compound; symmetry; experiment; theory; result
cubic MgAg2Cd; Fm-3m, no. 225; -; r²SCAN; "shear modulus 25.2 GPa; Young's modulus of elasticity 68.5 GPa; Poisson's ratio 0.36; ρ 8.00 g/cc; incompressibility K 81.1 GPa; universal anisotropy index A^U 7.1"
orthorhombic Cu2MgIn2S5; C222, no. 21; -; r²SCAN; "shear modulus 26 GPa; Young's modulus of elasticity 68 GPa"
tetragonal Nb2Ru4CdSn; I41/amd, no. 141; -; r²SCAN+rVV10; "shear modulus 111 GPa; Young's modulus of elasticity 288 GPa"
Sc4FeRh5; P4/mmm; -; r²SCAN; "shear modulus 67.9 GPa; Young's modulus of elasticity 178 GPa; Poisson's ratio 0.31; ρ 7.84 g/cc; incompressibility K 158 GPa; universal anisotropy index A^U 0.02"
tetragonal SrVMnP2; I-4m2, no. 119; -; r²SCAN; "shear modulus 36.5 GPa; Young's modulus of elasticity 91.8 GPa; Poisson's ratio 0.26; ρ 4.40 g/cc; incompressibility K 63.0 GPa; universal anisotropy index A^U 0.46"
orthorhombic Sm2Pd4Ga3; Cmce, no. 64; -; r²SCAN; "shear modulus 33 GPa; Young's modulus of elasticity 92 GPa"
MnRh6Zn5; Cmmm; -; r²SCAN; "shear modulus 84.4 GPa; Young's modulus of elasticity 221 GPa; Poisson's ratio 0.31; ρ 10.4 g/cc; incompressibility K 192 GPa; universal anisotropy index A^U 0.82"
BeB2C2; Pmmn; -; r²SCAN+rVV10; "shear modulus 164 GPa; Young's modulus of elasticity 389 GPa"
Zr2TaNbGe2; Immm; -; r²SCAN; "shear modulus 72.5 GPa; Young's modulus of elasticity 188 GPa; Poisson's ratio 0.30; ρ 8.94 g/cc; incompressibility K 154 GPa; universal anisotropy index A^U 2.8"
monoclinic La2Pt6Ga; C2/m, no. 12; -; r²SCAN; "shear modulus 48.5 GPa; Young's modulus of elasticity 132 GPa; Poisson's ratio 0.36; ρ 14.6 g/cc; incompressibility K 154 GPa; universal anisotropy index A^U 0.50"
MgV2F12; P21; -; r²SCAN+U+rVV10; "shear modulus 15 GPa; Young's modulus of elasticity 37 GPa"
tetragonal BaMnIrAs2; I-4m2, no. 119; -; r²SCAN; "shear modulus 33.9 GPa; Young's modulus of elasticity 88.2 GPa; Poisson's ratio 0.30; ρ 8.21 g/cc; incompressibility K 73.2 GPa; universal anisotropy index A^U 0.43"
samarium gallium garnet (Sm3Ga5O12); -; shear modulus 85.06 GPa (garnet, 293 K, Hill average of single-crystal elastic constants, ultrasonic pulse), Poisson's ratio 0.285 (garnet, cubic, 293 K, Hill average of single-crystal constants, ultrasonic pulse), density 6.857 g/cm³ (garnet, cubic, 293 K, X-ray), bulk modulus 169.27 GPa (garnet, cubic, 293 K, adiabatic, from single-crystal elastic constants, ultrasonic pulse); r²SCAN; "shear modulus 86.8 GPa; Young's modulus of elasticity 223 GPa; Poisson's ratio 0.29; ρ 6.86 g/cc; incompressibility K 174 GPa; universal anisotropy index A^U 0.01"
orthorhombic MgAl4S7; Pmn21, no. 31; -; r²SCAN; "shear modulus 19.8 GPa; Young's modulus of elasticity 47.7 GPa; Poisson's ratio 0.21; ρ 2.07 g/cc; incompressibility K 26.8 GPa; universal anisotropy index A^U 0.76"
triclinic ThSe2Br2; P-1, no. 2; -; r²SCAN+rVV10; "shear modulus 9 GPa; Young's modulus of elasticity 23 GPa"
Ba3Fe3Se7; P63mc; -; r²SCAN+rVV10; "shear modulus 8.9 GPa; Young's modulus of elasticity 24.3 GPa; Poisson's ratio 0.37; ρ 5.02 g/cc; incompressibility K 29.9 GPa; universal anisotropy index A^U 0.74"
hexagonal Li2AlNbO4; P63/mmc, no. 194; -; r²SCAN; "shear modulus 111 GPa; Young's modulus of elasticity 271 GPa"
cubic PdAg; Fd-3m, no. 227; -; r²SCAN; "shear modulus 47.0 GPa; Young's modulus of elasticity 127 GPa; Poisson's ratio 0.35; ρ 11.2 g/cc; incompressibility K 143 GPa; universal anisotropy index A^U 1.1"
tetragonal CaLaRh2N2; P-4m2, no. 115; -; r²SCAN; "shear modulus 50.5 GPa; Young's modulus of elasticity 133 GPa; Poisson's ratio 0.32; ρ 6.67 g/cc; incompressibility K 112 GPa; universal anisotropy index A^U 2.4"
MgZrPd6; P4/mmm; -; r²SCAN; "shear modulus 58.5 GPa; Young's modulus of elasticity 157 GPa; Poisson's ratio 0.34; ρ 10 g/cc; incompressibility K 161 GPa; universal anisotropy index A^U 1.6"
orthorhombic silver indium sulfide; -; -; r²SCAN+rVV10; "shear modulus 14 GPa; Young's modulus of elasticity 38 GPa"
CaCu6Ge2; P4/mmm; -; r²SCAN+rVV10; "shear modulus 48 GPa; Young's modulus of elasticity 125 GPa"
CaAg2S2; P-3m1; -; r²SCAN; "shear modulus 29 GPa; Young's modulus of elasticity 76 GPa"
Ca2Mn2Si2C; I4/mmm; -; r²SCAN+rVV10; "shear modulus 55.2 GPa; Young's modulus of elasticity 132 GPa; Poisson's ratio 0.19; ρ 3.53 g/cc; incompressibility K 70.3 GPa; universal anisotropy index A^U 0.36"